DFT results

| compound | symmetry | system | functional | remark | 300 K emission peak width (FWHM) for capture of a VBM hole by the -1 charge state [eV] |
|---|---|---|---|---|---|
| BaSn$_2$O$_3$ | C2/c | Co at the Sn position ($\mathrm{Co_{Sn}}$) | r2SCAN with HSE06 band edges | further charges may be stable | 0.47 |